Computed values

Pt1 Y3 [#62]
functional: DFT (r2SCAN)
unit cell volume: 448.6 Å³
number of atoms in the cell: 16

Lu5Si3 [P63/mcm]
functional: LAK
unit cell volume (Z = 2): 362.4 Å³

Cd1 Cu4 Ni1 [#123]
functional: MACE-MPA-0 (machine-learned potential)
remark: doubtful: it relaxed to a cell whose proportions differ from the given one's by over 8%
unit cell volume: 79.68 Å³
number of formula units Z: 1
volume per atom: 13.28 Å³

ordered In0.25Al0.75P0.5As0.5 [#8]
functional: SCAN+rVV10
unit cell volume (16 atoms): 362.4 Å³

InGaAl4As6 [C222]
functional: r2SCAN+D4
unit cell volume: 562.7 Å³
number of atoms in the cell: 24

Cd1 Cs1 Cu1 Te2 [#119]
functional: DFT (r2SCAN)
unit cell volume (Z = 2): 324.6 Å³

SrCaZr2O6 [P4/mmm]
functional: MACE-MPA-0 (machine-learned potential)
unit cell volume: 145.9 Å³
number of formula units Z: 1
volume per atom: 14.59 Å³

Mg1 Se2 Zn1 [#122]
functional: DFT (PBEsol)
unit cell volume: 387.4 Å³
number of formula units Z: 4
volume per atom: 24.21 Å³

NiAs-type SnCu
functional: PET-OMat-S (machine-learned potential)
unit cell volume (Z = 2): 77.63 Å³

CoAlGe [P4/nmm]
functional: PET-OMat-S (machine-learned potential)
unit cell volume (6 atoms): 85.93 Å³
volume per atom: 14.32 Å³

Mg2 Nb1 O6 Sc1 [#225]
functional: DFT (PBEsol)
unit cell volume: 495.7 Å³
number of atoms in the cell: 40
volume per atom: 12.39 Å³

RbNaSc2S4 [P-6m2]
functional: DFT (PBEsol)
unit cell volume: 172.8 Å³
number of formula units Z: 1
volume per atom: 21.60 Å³

Hf2CuIn [I4/mmm]
functional: DFT (PBEsol)
unit cell volume (Z = 4): 295.2 Å³

Ag1 Sr4 [#43]
functional: DFT (PBEsol)
unit cell volume (Z = 8): 1865 Å³

Cs2 F6 Pb1 [#225]
functional: DFT (LDA)
unit cell volume (Z = 4): 706.9 Å³

C3 Ge1 Si5 Sn3 [#8]
functional: DFT (r2SCAN)
unit cell volume (Z = 2): 438.4 Å³